Simulation summary

## BaO6RuSrTi in P4mm
DFT (r2SCAN) results
remark: another spin order may be lower
net magnetic moment: 2.03 μB per formula unit

## Ti2AsSe2 in R-3m
DFT (r2SCAN) results
net magnetic moment: 0.00 μB per formula unit

## strontium peroxide in I4/mmm
DFT (r2SCAN) results
net magnetic moment: 0.00 μB per formula unit

## La2MgSb4 in P-4m2
vdW-DF-cx results
net magnetic moment: 0.00 μB per formula unit

## AuBa6Pd2Rh in R3
DFT (r2SCAN) results
net magnetic moment: 0.38 μB per formula unit

## B2 MgTl in Pm-3m
DFT (r2SCAN) results
net magnetic moment: 0.00 μB per formula unit

## Na2BeZnP2 in Ibam
vdW-DF3-opt2 results
net magnetic moment: 0.00 μB per formula unit

## F7KNiTi in Cmcm
DFT (r2SCAN) results
remark: another spin order may be lower
net magnetic moment: 2.0 μB per formula unit

## KLaS2 in P-3m1
r2SCAN+rVV10 results
net magnetic moment: 0.00 μB per formula unit

## CaB2C4 in C2
DFT (r2SCAN) results
net magnetic moment: 0.00 μB per formula unit

## CReV2 in P6_3/mmc
DFT (r2SCAN) results
net magnetic moment: 0.00 μB per formula unit

## TaTcTe4 in Pmmn
r2SCAN+rVV10 results
net magnetic moment: 0.00 μB per formula unit

## K4HgSb2 in R-3m
hybrid DFT (HSE06) results
net magnetic moment: 0.00 μB per formula unit

## Mn2Ni2CuGa in I4mm
DFT (r2SCAN) results
net magnetic moment: 9.04 μB per formula unit

## chalcopyrite lithium indium selenide in I-42d
r2SCAN+rVV10 results
net magnetic moment: 0.00 μB per formula unit

## Sc3Mn2Zn in P4/mmm
AM05 results
remark: another spin order may be lower
net magnetic moment: 3.46 μB per formula unit

## ZnBeTe2 in P-4m2
r2SCAN+rVV10 results
net magnetic moment: 0.00 μB per formula unit

## Cr5MgTe8 in F-43m
DFT (LDA) results
remark: another spin order may be lower
net magnetic moment: 16.00 μB per formula unit

## rhodium diarsenide in P2_1/c
r2SCAN+rVV10 results
net magnetic moment: 0.00 μB per formula unit

## MgSiSr in Pnma
LAK results
net magnetic moment: 0.00 μB per formula unit

## MnVO3 in P-1
r2SCAN+U results
net magnetic moment: 0.00 μB per formula unit

## Hf5Tc2Ni3Sb5 in C2
DFT (r2SCAN) results
net magnetic moment: 0.00 μB per formula unit

## CaF9K3Ni2 in P-3m1
r2SCAN+U results
net magnetic moment: 0.00 μB per formula unit

## Co2P2Sm in I4/mmm
DFT (r2SCAN) results
remark: 4f moments left out; the magnetic order is undecided
net magnetic moment: 1.68 μB per formula unit

## Pd3Au2Cd in P4/nmm
DFT (r2SCAN) results
net magnetic moment: 0.00 μB per formula unit

## Mg6Cu16Si7-type Ge7Ni16Zr6
DFT (r2SCAN) results
net magnetic moment: 0.00 μB per formula unit

## Th3Fe14Be in P-62m
DFT (r2SCAN) results
net magnetic moment: 31.93 μB per formula unit

## BCoFe in Ima2
BLYP results
net magnetic moment: 3.28 μB per formula unit

## Cu15LiOSe24Sn8Te7Zn8 in P1
HSEsol results
net magnetic moment: 0.00 μB per formula unit

## Cr2O7Y2 pyrochlore
DFT (r2SCAN) results
net magnetic moment: 4.00 μB per formula unit

## cubic Laves phase Co2Ta
LDA (VWN) results
net magnetic moment: 0.58 μB per formula unit

## NiCuZn in Cmmm
DFT (r2SCAN) results
net magnetic moment: 0.00 μB per formula unit